DFT results

Pd2Au3In (space group Fddd) was studied in r2SCAN, where its g(EF) equals 0.30 per eV per atom.